Simulation summary

C12H9BrCl3NO in P-1 by HSE06 -> calculated energy gap 4.38 eV